Simulation summary

lanthanum iron aluminum boride LaFe2Al2B (P4/mmm, no. 123) by r2SCAN meta-GGA → ΔE_hull 111 meV atom⁻¹, atomization energy per atom 4.73 eV/atom, density of states at the Fermi level 0.37 per eV per atom, bare electronic specific heat coefficient γ 5.22 mJ/(mol K²), calculated density 5.49 g/cm3
W-Rh-Zn compound W2Rh3Zn (P4/mmm, no. 123) by r2SCAN meta-GGA → ΔE_hull 19 meV atom⁻¹, atomization energy per atom 5.90 eV/atom, density of states at the Fermi level 0.48 per eV per atom, bare electronic specific heat coefficient γ 6.78 mJ/(mol K²), calculated density 14.46 g/cm3, formation energy E_f calculated with spin–orbit coupling (SOC) -0.270 eV/atom